Calculated properties

According to r²SCAN, manganese aluminum boride MAB phase (up-up-down magnetic order) (remark: doubtful: it includes the strain energy of another functional's geometry) has an E − E(FM start) of -21.76 meV per Mn atom.